Computed values

## Y$_2$Sc$_2$O (space group #123)
TM results
N(E) within ~0.4 eV of E$_F$: 1.136 states/eV per atom

## MgHfZnCd (space group #47)
SG4 results
N(E) within ~0.4 eV of E$_F$: 0.429 states/eV per atom

## ScCrO$_4$ (space group #141), W$_{Cr}$, 1 in 6
PBEsol results
N(E) within ~0.4 eV of E$_F$: 0.339 states/eV per atom
spin polarization near E$_F$: 92.70 %
net spin magnetisation per cell: 5.998 μ_B
maximum local spin moment: 1.037 μ_B

## Zr$_{10}$Ga$_6$C (space group #162), V$_{Zr}^{0}$ (site 2 of 3), 34-atom cell
r2SCAN+SOC results
N(E) within ~0.4 eV of E$_F$: 0.763 states/eV per atom

## Ti$_2$CoNiSi$_2$ (space group #26), Ni$_{Ti}^{0}$ (next to 4 Co, 2 Ni and 5 Si), 24-atom cell
HSE06 results
remark: doubtful: the average over energy may be far from the value at the Fermi level itself, and can even change the other way
N(E) within ~0.4 eV of E$_F$: 0.448 states/eV per atom

## Ba$_3$Cr$_2$O$_8$ (space group #166), +0.75% biaxial strain in the (10-10) plane
r²SCAN results
remark: doubtful: the cell's symmetry or starting geometry may have kept it from a lower structure
N(E) within ~0.4 eV of E$_F$: 0.398 states/eV per atom
spin polarization near E$_F$: 100 %
maximum local spin moment: 0.787 μ_B
E$_{strain}$: 0.731 meV atom⁻¹

## Nb2MoCu (space group P4/mmm)
r2SCAN+D3(BJ)-ATM results
N(E) within ~0.4 eV of E$_F$: 0.724 states/eV per atom

## SrRh$_2$SiAs (space group #107), H$_{i}^{0}$, 25-atom cell
HISS results
N(E) within ~0.4 eV of E$_F$: 0.317 states/eV per atom

## CaPt4P2 (space group P42/mnm), neutral P vacancy, 28-atom cell
PBEsol results
N(E) within ~0.4 eV of E$_F$: 0.451 states/eV per atom

## Sr$_2$PdGa$_{10}$ (space group #139)
PBEsol results
remark: doubtful: it relaxed to a cell whose proportions differ from the given one's by over 8%
N(E) within ~0.4 eV of E$_F$: 0.276 states/eV per atom

## TaTi$_3$V$_2$Cu$_2$ (space group #25)
r2SCAN+D3(BJ) results
N(E) within ~0.4 eV of E$_F$: 0.916 states/eV per atom
formation energy referenced to the P42/mmc phases of Ti$_2$VCu and Ta$_2$VCu: -12.60 meV atom⁻¹

## Ca$_2$Ni$_4$AlSi$_3$ (space group #21), Pb$_{Si}$ (4-fold site), 1 in 9
OFR2 results
N(E) within ~0.4 eV of E$_F$: 0.615 states/eV per atom

## ZrRuCoGa (space group #216)
r2SCAN-L results
N(E) within ~0.4 eV of E$_F$: 0.264 states/eV per atom

## LaPd$_4$Ag$_2$ (space group #139), Au$_{Ag}$, 1 in 8
OFR2 results
N(E) within ~0.4 eV of E$_F$: 0.404 states/eV per atom

## A15 Mo$_3$Pt
r²SCAN results
N(E) within ~0.4 eV of E$_F$: 0.929 states/eV per atom
shear modulus (VRH average): 90.91 GPa
E$_{VRH}$: 246.6 GPa
elastic constant C$_{11}$: 520.4 GPa
elastic constant C$_{12}$: 168.2 GPa
elastic constant C$_{44}$: 56.44 GPa

## Pd$_{10}$InHgSe$_2$ (space group #139), +2% biaxial strain in the (001) plane, other dimensions held
r²SCAN results
N(E) within ~0.4 eV of E$_F$: 0.370 states/eV per atom